Within PET-OMat-S (machine-learned potential), orthorhombic Mn₃O₂F₄ (Pmn2₁, orthorhombic) is found to have a volume of the conventional unit cell of 217.8 Å³ and a number of formula units Z of 2.